DFT results

r2SCAN+U predicts that Bi2MnF8 [C2/m] has a volume of the conventional unit cell (22 atoms) of 269.7 Å³ and a volume per atom of 12.26 Å³.

PBEsol gives CsNa2VSe4 [I-42m] a unit cell volume of 494.8 Å³ and a number of atoms in the cell of 16.

HSE06 predicts that zinc blende MgTe has a volume of the unit cell (8 atoms) of 270.5 Å³.

MACE-MPA-0+D3(BJ) (machine-learned potential) predicts that Cu2WS2Se2 [Fmm2] has a cell volume of 618.2 Å³ and a number of atoms in the cell of 28.

PET-OMAD-S (machine-learned potential) predicts that Ir2GaAs [P-6m2] has a unit-cell volume of 64.35 Å³ and a number of atoms in the cell of 4.

PET-OMAD-S (machine-learned potential) predicts that Bi4Se3Te3 [Pm] has a cell volume V (20 atoms) of 616.5 Å³.

MS0 gives KInTe [Cmcm] a cell volume V (Z = 4) of 446.1 Å³ and a volume per atom of 37.18 Å³.

r²SCAN predicts that V2Pd3Pt [Pmm2] has a volume of the conventional unit cell (6 atoms) of 86.64 Å³.

PBE+D3(BJ) predicts that ZrVS4 [P2/m] has a unit-cell volume (6 atoms) of 112.9 Å³.

r²SCAN predicts that Na2BeH4 [Pnma] has a cell volume V (28 atoms) of 290.4 Å³.

r²SCAN gives CaAc2PtO6 [P2_1/c] a volume of the conventional unit cell (20 atoms) of 288.0 Å³ and a volume per atom of 14.40 Å³.

MACE-MPA-0 (machine-learned potential) gives ZnAlNO [Pmc2_1] a conventional cell volume of 90.79 Å³ and a number of atoms in the cell of 8.

r2SCAN+rVV10 predicts that K2Cu2TiS4 [C222] has a cell volume V (18 atoms) of 383.8 Å³.

PET-OMat-S (machine-learned potential) predicts that Zr2MoWGe4Si4 [C222] has a cell volume of 380.7 Å³ and a number of atoms in the cell of 24.

r2SCAN+D4 predicts that YAl7C32N16H32Br24 [C2] has a unit cell volume (224 atoms) of 3528 Å³ and a volume per atom of 15.75 Å³.

r²SCAN predicts that ZrNb2Mn3 [I4/mmm] has a cell volume V (Z = 4) of 353.8 Å³.

r²SCAN predicts that Re2OsCu [Cmcm] has a unit-cell volume (Z = 4) of 219.2 Å³.

MACE-MPA-0 (machine-learned potential) predicts that LiPdIn2 [Fm-3m] has a conventional cell volume (Z = 4) of 290.8 Å³.

PBE+U predicts that MgZnMnO4 [Imma] has a conventional cell volume (28 atoms) of 298.5 Å³.

r²SCAN predicts that CuAg3 [P-6m2] has a cell volume (4 atoms) of 63.97 Å³.

PBEsol gives ZrWC [Ima2] a unit cell volume of 156.3 Å³ and a number of atoms in the cell of 12.

PBEsol gives Ge3N4 [I-43d] a volume of the unit cell of 319.7 Å³ and a number of formula units Z of 4.

PBE predicts that Li2CdNb2O7 [I4/mmm] has a volume of the unit cell (24 atoms) of 285.9 Å³.

EAM (force field) gives FePt3Ni2 [P4/mmm] a unit cell volume of 76.05 Å³ and a number of atoms in the cell of 6.